Within DFT (r2SCAN), Pt2Cu3 (space group C2/m) is found to have an energy above the hull (EAH) of 37 meV/atom, an atomisation energy per atom of 4.75 eV/atom, a N(E_F) of 0.49 per eV per atom, an unrenormalised electronic heat capacity coefficient of 5.80 mJ/(mol K²), a ρ_calc of 14.64 g/cm^3 and a DFT+SOC formation energy of -0.127 eV/atom.
YCu2Ga3 (space group C2/m) was studied in DFT (r2SCAN), where its energy above the hull (EAH) equals 34 meV/atom, its atomisation energy per atom equals 3.84 eV/atom, its N(E_F) equals 0.26 per eV per atom, its unrenormalised electronic heat capacity coefficient equals 3.72 mJ/(mol K²) and its ρ_calc equals 7.11 g/cm^3.
Zr2VSe4 (space group C2/m) was studied in DFT (r2SCAN), where its energy above the hull (EAH) equals 13 meV/atom, its atomisation energy per atom equals 5.16 eV/atom, its N(E_F) equals 0.38 per eV per atom, its unrenormalised electronic heat capacity coefficient equals 6.23 mJ/(mol K²) and its ρ_calc equals 6.00 g/cm^3.
Mg2FeGe2 (space group C2/m) was studied in DFT (r2SCAN), where its energy above the hull (EAH) equals 125 meV/atom, its atomisation energy per atom equals 3.27 eV/atom, its N(E_F) equals 0.31 per eV per atom, its unrenormalised electronic heat capacity coefficient equals 3.60 mJ/(mol K²) and its ρ_calc equals 4.74 g/cm^3.